Calculated properties

Q: What does PBEsol+DMFT give for intermetallic TiNiAl6 (C2/m, no. 12) (ordered C2/m structure with 50% unlike-atom pairs)?
A: The electronic specific-heat coefficient γ is 8.176 mJ/(mol K²).

Task: estimate the r2SCAN, quasi-harmonic to first order, at constant pressure, with the electrons' part, if any result for inverse perovskite AlSc3C.
Answer: r2SCAN-calculated heat capacity Cp at room temperature 108.0 J/(mol K)